Simulation summary

We ran PBEsol on BrCl4Cs2ITh (Cm) and found that its volume is 36.6 Å³ per atom.

We ran r²SCAN+U on Co3Cr3O16Sb2 (P1) and found that its formation energy is -1.50 eV/atom.

We ran r2SCAN on the (011) surface of Ag3SeF2 (Immm) (ending in half a plane of Ag over F) and found that its specific surface energy is 0.42 J/m^2.

We ran r2SCAN on C10CaThY6 (P2/m) and found that its G-modulus is 55 GPa and its Young's modulus (Y) is 138 GPa.

We ran HSE06 on Br4CoPb (Cmcm) and found that its largest sphere-integrated Co moment magnitude is 2.62 μB.

We ran AM05 on CrB (Cmcm) (+1.5% shear strain between [001] and [010]) and found that its density of states N(E) averaged over approximately EF ± 0.2 eV is 0.668 states/eV per atom, its mean Fermi speed is 3.403 10⁵ m/s, its elastic strain energy is 1.404 meV atom⁻¹ and its stress in shear is 3.668 GPa.

We ran PBEsol on Cd3HgS4 (R3m) (at the lattice parameters of HgZn3S4) (remark: without LO-TO splitting) and found that its highest-frequency Γ mode without LO–TO splitting is 388 cm^-1.

When C8H16N2O12Se2V2 (P-1) is calculated with HSE06, the largest sphere-integrated V moment magnitude is 0.70 μB and the largest sphere-integrated O moment magnitude is 0.11 μB.

We ran r2SCAN on YV6Sn2Ge4 (P6/mmm) and found that its distance between nearest vanadium atoms is 2.62 angstrom, its shortest V–Ge bond length is 2.63 angstrom, its shortest V–Sn bond length is 2.79 angstrom and its shortest Y–Ge bond length is 2.79 angstrom.

We ran HSE06 on Cl8CsMn2Sb (R32) and found that its largest sphere-integrated Mn moment magnitude is 4.27 μB.

We ran r²SCAN+U on F6Ge2Mn (P2_1/c) (T = 300 K) and found that its κL,a is 1.0 W/mK, its lattice thermal conductivity κl in the b direction is 0.69 W/mK and its κ_lat (c axis) is 1.4 W/mK.

When NaTlBr2Cl2 (Cm) is calculated with r²SCAN+D3(BJ), the formation energy is -1.26 eV/atom.

We ran r2SCAN on AlPt6Ta (P4/mmm) and found that its L* value is 81, its CIELAB a* is 0.00, its b* coordinate in CIELAB colour space is -3 and its chroma C* is 3.

We ran r2SCAN on Ga4Mg3Pt2 (C2/m) and found that its computed E_gap is 0.00 eV.

We ran HSE06 on SnTi5 (Cmmm) and found that its formation energy is -0.20 eV/atom.

We ran r2SCAN on La2Ir4InGe3 (P-4m2) and found that its formation energy is -0.78 eV/atom.